| crystal | space group | system | functional | remark | result |
|---|---|---|---|---|---|
| MgTiW(PO$_4$)$_3$ | #9 | - | r2SCAN+U | - | average partial charge on magnesium by Bader partitioning 1.80 e; average partial charge on titanium by Bader partitioning 2.16 e; average partial charge on tungsten by Bader partitioning 2.64 e; average partial charge on phosphorus by Bader partitioning 3.91 e; average partial charge on oxygen by Bader partitioning -1.53 e |
| ZrGeSSe$_3$ | #36 | two-dimensional crystal, 1 layer | PET-OMat-S+D3(BJ) (machine-learned potential) | - | cleaving energy 0.43 J m⁻² |
| KBSe$_3$ | #9 | - | r2SCAN+rVV10 | - | minimum boron–selenium bond distance d$_{min}$ 2.05 Å; minimum potassium–selenium bond distance d$_{min}$ 3.33 Å |
| RhLi7 | Fm-3m | +1.12% shear strain between [001] and [110] | DFT-PBEsol | - | electronic density of states near the Fermi level (within about 0.2 eV) 0.400 states/eV per atom; ΔE vs. the undeformed cell 0.148 meV atom⁻¹; shear component of the stress tensor 0.252 GPa |
| cubic LaSn$_3$(100)/orthorhombic GeSe(100) | - | - | r2SCAN+rVV10 with HSE06 band edges | this method failed a lab check: a barrier's change between two metals on one substrate | electron injection barrier 0.396 eV; hole injection barrier 0.936 eV |
| BaMo$_3$Te$_3$ | #176 | - | r2SCAN+rVV10 | - | root-mean-square displacement of barium along the c axis at 298 K 0.098 Å; √⟨u_⊥c²⟩ of Ba at 298 K 0.112 Å; root-mean-square displacement of molybdenum along the c axis at 298 K 0.062 Å; √⟨u_⊥c²⟩ of Mo at 298 K 0.073 Å; root-mean-square displacement of tellurium along the c axis at 298 K 0.084 Å; √⟨u_⊥c²⟩ of Te at 298 K 0.091 Å |
| CaHf5Pd | Cmcm | - | DFT-r2SCAN | - | heat of formation -0.18 eV per atom |
| SnSi$_5$ | #119 | - | DFT-r2SCAN | - | calculated band gap E$_g$ 0.46 eV |
| BiGaCrO$_6$ | #102 | at 600 K | DFT-r2SCAN | - | third-order anharmonic force in classically sampled thermal configurations as a percent of the harmonic force 20; percentage contribution of four-phonon processes to the scattering of heat-carrying phonons 7; tunnelling contribution as a percentage of thermal conductivity 18 |
| Y$_3$ScMg$_{12}$ | #123 | - | DFT-r2SCAN | - | spectral reflectance R(λ) at 450 nm 47 %; spectral reflectance R(λ) at 550 nm 52 %; spectral reflectance R(λ) at 633 nm 57 %; spectral reflectance R(λ) at 650 nm 59 % |
| FeP4 | C2221 | - | DFT-r2SCAN | - | highest linear electro-optical (Pockels) coefficient 1.16 pm/V; maximum n³r 81.8 pm/V; maximum n³r/ε with ε along the applied field 3.32 pm/V |
| Ti4VZn5 | Pmmm | - | DFT-r2SCAN | - | closest Zn–Zn contact distance 2.61 Å; minimum titanium–vanadium bond distance d$_{min}$ 2.70 Å; closest Ti–Ti contact distance 2.78 Å |
| HfO$_2$ | #29 | substitutional lithium impurity at the hafnium site | DD-RSH-CAM | further charges may be stable | charge-state transition level (−/3−) referenced to the VBM 2.43 eV; charge-state transition level (−/3−) under the CBM 4.75 eV |
| Ba$_2$GaGeAs | #59 | - | r2SCAN+rVV10 | - | absorptive part of the interband relative permittivity at 0.5 eV 16; absorptive part of the interband relative permittivity at 0.75 eV 19; absorptive part of the interband relative permittivity at 1 eV 13; absorptive part of the interband relative permittivity at 1.25 eV 7.0; absorptive part of the interband relative permittivity at 1.5 eV 7.8; absorptive part of the interband relative permittivity at 2 eV 11 |
| CaNb2O6 | C2/m | holes | HSE06+SOC | - | 600 K Seebeck coefficient when doped to 1e+18 carriers per cubic centimeter 773 uV/K; 600 K Seebeck coefficient when doped to 1e+19 carriers per cubic centimeter 575 uV/K; 600 K Seebeck coefficient when doped to 1e+20 carriers per cubic centimeter 379 uV/K; 600 K Seebeck coefficient when doped to 1e+21 carriers per cubic centimeter 202 uV/K |
| MnIr$_8$ | #139 | - | DFT-r2SCAN | - | bulk elastic modulus 331 GPa |
| DyThNi4 | Pmmm | - | r2SCAN, for the best-conducting or the mean polarisation | above a zero of ε1 at 1.06 eV that is too damped to count | first plasmon energy E$_p$ (best-conducting or mean polarisation) 14.33 eV |
| BaAg$_8$Al$_4$ | #139 | - | DFT-r2SCAN | - | EFG tensor eigenvalue V$_{zz}$ for Ba 2.17 ×10²¹ V/m²; EFG asymmetry parameter η at the Ba site 0.00; absolute value of the nuclear quadrupole coupling constant of barium 12.4 MHz; position of the highest-frequency peak in the barium NQR spectrum 6.19 MHz; EFG tensor eigenvalue V$_{zz}$ for Al 0.79 ×10²¹ V/m²; EFG asymmetry parameter η at the Al site 0.68 |
| BaTe | P63/mmc | Sb on Te's site, in the growth that favours it most | r2SCAN+rVV10 with HSE06 band edges | - | defect formation energy of the +2 charge state for E$_F$ at the valence band edge 0.85 eV; defect formation energy of the +1 charge state for E$_F$ at the valence band edge 0.62 eV; defect formation energy of the 0 charge state for E$_F$ at the valence band edge 0.95 eV; defect formation energy of the -1 charge state for E$_F$ at the valence band edge 1.80 eV |
| CaS$_2$ | #205 | - | vdW-DF-C09 | - | effective mass of electrons 1.69 m₀ |
| YMg$_9$Pd$_2$ | #141 | - | DFT-r2SCAN | - | EFG tensor eigenvalue V$_{zz}$ for Y -1.55 ×10²¹ V/m²; EFG asymmetry parameter η at the Y site 0.00; EFG tensor eigenvalue V$_{zz}$ for Pd -1.84 ×10²¹ V/m²; EFG asymmetry parameter η at the Pd site 0.77; absolute value of the nuclear quadrupole coupling constant of palladium 29.3 MHz; position of the highest-frequency peak in the palladium NQR spectrum 8.06 MHz |
| melt-quenched amorphous (Al$_2$O$_3$)$_{0.493}$(ZrO$_2$)$_{0.507}$ | - | - | r2SCAN+rVV10 | a learned potential made the glass; this method failed its lab check; its conductivities tend to be low | thermal conductivity at 300 K from Allen-Feldman theory 1.15 W m⁻¹ K⁻¹; thermal diffusivity (300 K) 0.464 mm²/s |
| Dy$_2$SbO$_2$ | #139 | - | DFT-r2SCAN | - | electronic density of states near the Fermi level (within about 0.2 eV) 0.663 states/eV per atom; spin polarisation near the Fermi level -81.16 %; largest local magnetic moment (spin contribution) 4.799 Bohr magnetons |
| Fr$_2$LiAmI$_6$ | #225 | - | r2SCAN+rVV10 | - | EFG tensor eigenvalue V$_{zz}$ for Fr -0.72 ×10²¹ V/m²; EFG asymmetry parameter η at the Fr site 0.00; EFG tensor eigenvalue V$_{zz}$ for Li 0.00 ×10²¹ V/m²; EFG tensor eigenvalue V$_{zz}$ for I 15.0 ×10²¹ V/m²; EFG asymmetry parameter η at the I site 0.20; absolute value of the nuclear quadrupole coupling constant of iodine 250 MHz |